DFT results

Q: What does r2SCAN give for PbTi2O6 in C2/m, #12?
A: The vibrational entropy (50 K) is 11.7 J/(mol K), the vibrational entropy (100 K) is 41.4 J/(mol K), the vibrational entropy (200 K) is 111.6 J/(mol K), the vibrational entropy (298 K) is 172.8 J/(mol K), the vibrational entropy (600 K) is 306.9 J/(mol K) and the vibrational entropy (1000 K) is 415.8 J/(mol K).

Task: estimate the r2SCAN result for TlBS2 in R-3m, #166.
Answer: vibrational entropy (50 K) 27.6 J/(mol K), vibrational entropy (100 K) 53.6 J/(mol K), vibrational entropy (200 K) 93.2 J/(mol K), vibrational entropy (298 K) 122.8 J/(mol K), vibrational entropy (600 K) 184.4 J/(mol K) and vibrational entropy (1000 K) 233.2 J/(mol K)

Task: estimate the r2SCAN result for Sc2CuZn5 in Cmcm, #63.
Answer: energy above hull 94 meV/atom, cohesive energy 2.67 eV/atom, states at Fermi level 0.55 per eV per atom, unenhanced Sommerfeld coefficient 10.32 mJ/(mol K²) and density 6.06 g/cm³

Task: estimate the r2SCAN result for Sr2Au4Zn3Al in P-4m2, #115.
Answer: energy above hull 12 meV/atom, cohesive energy 3.11 eV/atom, states at Fermi level 0.40 per eV per atom, unenhanced Sommerfeld coefficient 9.4 mJ/(mol K²), density 9.26 g/cm³ and formation energy with spin-orbit coupling -0.597 eV/atom